{"formula": "Cmmm Nb5B6(010) on P4/nmm LaSF(001)", "xc": "r2SCAN+rVV10 with HSE06 band edges", "remark": "this method failed a lab check: a barrier's change between two metals on one substrate", "electron barrier [eV]": -0.11, "hole barrier [eV]": 2.47}
{"formula": "film of a-PrYO3 on GaN", "xc": "r2SCAN with hybrid band edges", "remark": "a learned potential made the glass; this method failed a lab check: barrier for electrons; 4f levels left out", "electron barrier [eV]": 1.75}
{"formula": "film of HoHg(110) on SiC(110) (F-43m)", "xc": "r2SCAN+rVV10 with HSE06 band edges", "remark": "this method failed a lab check: a barrier's change between two metals on one substrate; 4f levels left out", "electron barrier [eV]": 0.580, "hole barrier [eV]": 1.64}
{"formula": "Pnnm CuSe2(101) on Fm-3m NaCl(100)", "xc": "r2SCAN+rVV10 with HSE06 band edges", "remark": "this method failed a lab check: a barrier's change between two metals on one substrate", "electron barrier [eV]": 4.26, "hole barrier [eV]": 2.43}